compound; space group; method; formation energy per atom [eV/atom]
Fe3Rh2; P4/mmm; MACE-MPA-0 (machine-learned potential); -0.05
HfIrPd2; P4/mmm; DFT-r2SCAN; -0.79
Mo5Ge3; P63/mcm; PET-OMATPES (a learned potential that was trained on r2SCAN), at its own relaxed structure and not DFT's; -0.01
NbTa2W8; C2/m; PET-MAD-S 1.6 (machine-learned potential); -0.05